We ran DFT (r2SCAN) on Mn3Si2Te6 (space group P-31c) and found that its Curie temperature is 102 K, its mean field temperature is 202 K, its Curie Weiss temperature is -265 K, its magnon bandwidth is 34 meV, its spin wave stiffness is 82 meV Å² and its exchange stiffness is 0.55 pJ/m.

We ran r²SCAN+D4 on neutral S on the Se site (SSe) in rhombohedral Bi₄SeS₂ (space group R3̄m) (28-atom cell) and found that its density of states within about 0.4 eV of the Fermi level is 0.176 states/eV per atom.

We ran DFT (r2SCAN) on orthorhombic LaPS(001) (space group Pnma) (S-terminated, with S and La beneath) and found that its outer atoms move out from slab middle (S) is 0.01 Å.

When rhombohedral IrCo₃Zr₂ (space group R3̄m) is calculated with DFT (r2SCAN), the sizes of spin moments (with spin-orbit coupling, Zr) is 0.22 μB, the sizes of spin moments (with spin-orbit coupling, Co) is 1.65 μB and the net spin moment (with spin-orbit coupling) is 3.87 μB per formula unit.